First-principles data

r²SCAN predicts that Ta₄Nb₅Pt₂ intermetallic (C2/m) has an ε′(633 nm) of -9.2 and an Im(ε) at 633 nm of 29.
r²SCAN+rVV10 gives Ba₃Pd₄Bi₄ intermetallic (Pmmm) an ε′(633 nm) of 3.9 and an Im(ε) at 633 nm of 10.
r²SCAN predicts that RhPt intermetallic (R-3m) has an ε′(633 nm) of -34 and an Im(ε) at 633 nm of 25.
r²SCAN gives Sr₂Ni₄SnSb₃ (strontium nickel tin antimonide) (P-4m2) an ε′(633 nm) of -3.1 and an Im(ε) at 633 nm of 9.2.
r²SCAN gives Mg2Ir5InB2 (P4/mbm) an ε′(633 nm) of 4.4 and an Im(ε) at 633 nm of 16.
r²SCAN predicts that Y₂Pd₆P₃ (yttrium palladium phosphide) (P-62m) has an ε′(633 nm) of -0.49 and an Im(ε) at 633 nm of 18.
r²SCAN predicts that AsC₂InMn₄ (P-6m2) has an ε′(633 nm) of 13 and an Im(ε) at 633 nm of 29.
r²SCAN gives CaIr₄B₄ (calcium iridium boride) (P4₂/nmc) an ε′(633 nm) of 4.8 and an Im(ε) at 633 nm of 24.
r²SCAN gives Ni10SnP3 (P-3m1) an ε′(633 nm) of -3.0 and an Im(ε) at 633 nm of 18.
r²SCAN gives B₂CLa (Pbam) an ε′(633 nm) of 3.1 and an Im(ε) at 633 nm of 11.
r²SCAN predicts that Th₃Al₂ intermetallic (P4/mbm) has an ε′(633 nm) of -13 and an Im(ε) at 633 nm of 28.
r²SCAN predicts that Tm2Ni2Sn (P4/mbm) has an ε′(633 nm) of -2.0 and an Im(ε) at 633 nm of 19.